Task: estimate the r²SCAN+rVV10 shifted to the HSE06 gap result for monoclinic P2S7Tl2Y (C2/c, No. 15).
Answer: refractive index at long wavelengths 2.40, electronic permittivity 5.77, refractive index at 589 nm 2.53, birefringence at long wavelengths 0.106, birefringence at 589 nm 0.119 and Abbe number 15